Compound  Space group  System  Theory  Result
Bi2In2Te5  P-3m1  -  r2SCAN+rVV10  energy above the hull (EAH) 74 meV atom⁻¹; atomisation energy per atom 2.82 eV atom⁻¹; total DOS at the Fermi energy 0.46 per eV per atom; bare Sommerfeld coefficient 9.72 mJ/(mol K²); density 7.30 g/cc; heat of formation with spin-orbit effects included -0.255 eV atom⁻¹
PdCN2  Cmcm  on the lattice of NiCN2  PBEsol+DMFT  electronic specific heat coefficient 2.408 mJ/(mol K²)
MgHfNbAg  P4mm  -  PBEsol+DMFT  electronic specific heat coefficient 6.756 mJ/(mol K²)
rock-salt SnAs  Fm-3m  at 3 GPa  PET-OMAD-S (machine-learned potential)  mean coefficient of linear thermal expansion at T = 300 K 13.87 ppm/K; overall Grueneisen parameter (T = 300 K) 1.906; isobaric heat capacity at 300 K 49.68 J/(mol K); entropy S at T = 298.15 K 84.02 J/(mol K)
RbUSe2  P63/mmc  -  r2SCAN+rVV10  energy above the hull (EAH) 0.0 meV atom⁻¹; atomisation energy per atom 4.67 eV atom⁻¹; total DOS at the Fermi energy 0.09 per eV per atom; bare Sommerfeld coefficient 0.84 mJ/(mol K²); density 6.30 g/cc; heat of formation with spin-orbit effects included -1.589 eV atom⁻¹
D019 Ti3Ga  -  -  PBEsol+DMFT  electronic specific heat coefficient 9.244 mJ/(mol K²)
Sr2NiAl4Ge2  I4/mmm  -  r2SCAN meta-GGA  energy above the hull (EAH) 1 meV atom⁻¹; atomisation energy per atom 3.93 eV atom⁻¹; total DOS at the Fermi energy 0.19 per eV per atom; bare Sommerfeld coefficient 4.14 mJ/(mol K²); density 4.37 g/cc
Ca4As2Te  Fd-3m  -  r2SCAN+rVV10  CV,m at 50 K 60.2 J/(mol K); CV,m at 100 K 119.0 J/(mol K); CV,m at 200 K 156.8 J/(mol K); CV,m at 298 K 165.9 J/(mol K); CV,m at 600 K 172.2 J/(mol K); CV,m at 1000 K 173.6 J/(mol K)
Li9Bi2Sb  Immm  -  PET-OMAD-S (machine-learned potential)  mean coefficient of linear thermal expansion at T = 300 K 37.99 ppm/K; overall Grueneisen parameter (T = 300 K) 1.630; isobaric heat capacity at 300 K 281.8 J/(mol K); entropy S at T = 298.15 K 358.7 J/(mol K)
PtAuZn6  C2/m  -  r2SCAN meta-GGA  energy above the hull (EAH) 83 meV atom⁻¹; atomisation energy per atom 2.47 eV atom⁻¹; total DOS at the Fermi energy 0.24 per eV per atom; bare Sommerfeld coefficient 4.56 mJ/(mol K²); density 11.03 g/cc; heat of formation with spin-orbit effects included -0.221 eV atom⁻¹
SrCa2Zn2  Cmmm  -  r2SCAN, harmonic  ratio of upper to lower edge energy of the lowest-energy phonon gap with the r2SCAN meta-GGA (taken as 1 if gapless) 1; zero-point vibrational energy (ZPVE) from the r2SCAN meta-GGA 20.5 meV atom⁻¹; harmonic vibrational entropy at 298 K from r2SCAN 214.0 J/(mol K)
LaScPtCoZn4  Amm2  -  PBEsol+DMFT  electronic specific heat coefficient 13.016 mJ/(mol K²)
Sr2AlMoO6  I4/mmm  -  r2SCAN+U  CV,m at 50 K 29 J/(mol K); CV,m at 100 K 84 J/(mol K); CV,m at 200 K 157 J/(mol K); CV,m at 298 K 194 J/(mol K); CV,m at 600 K 232 J/(mol K); CV,m at 1000 K 243 J/(mol K)
Sc3PtZn2  P-3m1  element: Pt  r2SCAN, harmonic, at constant volume  constant-volume heat capacity at 298 K (r2SCAN, harmonic approximation) 142.2 J/(mol K)
TaPd9Al2  P4/mmm  -  r2SCAN meta-GGA  energy above the hull (EAH) 8 meV atom⁻¹; atomisation energy per atom 4.94 eV atom⁻¹; total DOS at the Fermi energy 0.35 per eV per atom; bare Sommerfeld coefficient 10.0 mJ/(mol K²); density 11.18 g/cc; heat of formation with spin-orbit effects included -0.605 eV atom⁻¹
Ba2Au7As  P-4m2  -  r2SCAN meta-GGA  energy above the hull (EAH) 107 meV atom⁻¹; atomisation energy per atom 3.60 eV atom⁻¹; total DOS at the Fermi energy 0.27 per eV per atom; bare Sommerfeld coefficient 6.5 mJ/(mol K²); density 11.7 g/cc; heat of formation with spin-orbit effects included -0.506 eV atom⁻¹
Ba2RhIrZn6  R-3m  -  r2SCAN meta-GGA  energy above the hull (EAH) 0.0 meV atom⁻¹; atomisation energy per atom 2.95 eV atom⁻¹; total DOS at the Fermi energy 0.47 per eV per atom; bare Sommerfeld coefficient 11.1 mJ/(mol K²); density 7.18 g/cc; heat of formation with spin-orbit effects included -0.402 eV atom⁻¹
Cu3Nb(PO4)4  Pm  -  r2SCAN meta-GGA  energy above the hull (EAH) 79 meV atom⁻¹; atomisation energy per atom 5.17 eV atom⁻¹; total DOS at the Fermi energy 0.07 per eV per atom; bare Sommerfeld coefficient 4.1 mJ/(mol K²); density 3.94 g/cc
Au3In co-doped with Ag (7 of 18 Au sites) and Bi (2 of 6 In sites)  -  -  r2SCAN meta-GGA  volume change vs. the unreacted elements -6.58 %; formation energy -0.0857 eV/atom; reaction energy for formation from competing phases 0.0089 eV/atom
WCo8(001)  I4/mmm  3.5 Å film  PBEsol+DMFT  electronic specific heat coefficient 193.86 mJ/(mol K²)
Ni3PtCu12  Im-3m  -  PBEsol+DMFT  electronic specific heat coefficient 25.15 mJ/(mol K²)
La2AsSe  P4/mmm  -  PET-OMAD-S (machine-learned potential)  entropy S at T = 298.15 K 168.64 J/(mol K)
K2IrCl5·H2O  Pnma  -  r2SCAN meta-GGA  CV,m at 50 K 80 J/(mol K); CV,m at 100 K 144 J/(mol K); CV,m at 200 K 199 J/(mol K); CV,m at 298 K 220 J/(mol K); CV,m at 600 K 243 J/(mol K); CV,m at 1000 K 254 J/(mol K)
Ba2Pt4AuIn3  P-4m2  -  r2SCAN meta-GGA  energy above the hull (EAH) 61 meV atom⁻¹; atomisation energy per atom 4.46 eV atom⁻¹; total DOS at the Fermi energy 0.45 per eV per atom; bare Sommerfeld coefficient 10.7 mJ/(mol K²); density 11.01 g/cc; heat of formation with spin-orbit effects included -0.677 eV atom⁻¹